Calculated properties

Q: What does DFT-r2SCAN give for Sn in dilute solid solution in YNi4As2 (space group P4_2/mnm, #136) (remark: it replaces As; with a chemical potential of -0.96 eV for the replaced atom)?
A: The enthalpy of solution from the pure element is 0.56 eV.

Task: estimate the DFT-r2SCAN result for a dilute Fe solute in MnCo2Ga4 (space group P4/mmm) (remark: it replaces Co; with a chemical potential of -0.31 eV for the replaced atom).
Answer: enthalpy of solution from the pure element 0.00 eV

Task: estimate the DFT-r2SCAN result for Mn in dilute solid solution in TiW (space group Fd-3m, #227) (remark: it replaces Ti; with a chemical potential of 0.0 eV for the replaced atom).
Answer: enthalpy of solution from the pure element -0.04 eV

Task: estimate the DFT-r2SCAN result for Ga in dilute solid solution in Fe2CoGe (space group F-43m, #216) (remark: it replaces Ge; with a chemical potential of -0.03 eV for the replaced atom).
Answer: enthalpy of solution from the pure element -0.15 eV

Q: What does DFT-r2SCAN give for Y in dilute solid solution in LaMnSi2 (space group Cmcm, #63) (remark: it replaces La; with a chemical potential of -1.85 eV for the replaced atom)?
A: The enthalpy of solution from the pure element is -1.56 eV.

Task: estimate the DFT-r2SCAN result for a dilute F solute on C's site in Ti2AlC MAX phase (space group P63/mmc) (remark: with a chemical potential of -2.12 eV for the replaced atom).
Answer: enthalpy of solution from the pure element -3.41 eV

Q: What does r²SCAN+rVV10 give for Ta in dilute solid solution in 1T-PtTe2 (remark: it replaces Pt; with a chemical potential of -1.28 eV for the replaced atom)?
A: The enthalpy of solution from the pure element is 0.17 eV.

Q: What does DFT-r2SCAN give for Cr in dilute solid solution in Ru (remark: it replaces Ru)?
A: The enthalpy of solution from the pure element is 0.21 eV, the heat of solution ΔH_sol at the solubility limit is 0.21 eV, the volume change of the host lattice is -0.9 Å³ per solute atom and the magnetic moment m of the solute is 1.9 Bohr magnetons.

Q: What does DFT-r2SCAN give for Pd in dilute solid solution in L12 Ni3Pt (remark: it replaces Pt; with a chemical potential of -0.36 eV for the replaced atom)?
A: The enthalpy of solution from the pure element is 0.03 eV.

Q: What does DFT-r2SCAN give for the dilute point defect B_{Si} in C49 HfSi2 (remark: with a chemical potential of 0.0 eV for the replaced atom)?
A: The enthalpy of solution from the pure element is 0.06 eV.

Q: What does DFT-r2SCAN give for a dilute Bi solute in NbN (space group Fm-3m) (remark: it replaces Nb; with a chemical potential of -0.69 eV for the replaced atom)?
A: The enthalpy of solution from the pure element is 4.54 eV.

Q: What does r²SCAN+rVV10 give for a dilute Si solute in Bi (space group C2/m) (remark: it replaces Bi)?
A: The enthalpy of solution from the pure element is 1.07 eV and the volume change of the host lattice is -2.4 Å³ per solute atom.

Q: What does DFT-r2SCAN give for Al in dilute solid solution in Li15Pd4 (space group I-43d, #220) (remark: it replaces Li; with a chemical potential of -0.05 eV for the replaced atom)?
A: The enthalpy of solution from the pure element is -0.81 eV.

Task: estimate the r²SCAN+rVV10 result for the dilute point defect B_{S} in Bi3Te2S (space group P-3m1, #164) (remark: with a chemical potential of -0.75 eV for the replaced atom).
Answer: enthalpy of solution from the pure element 3.34 eV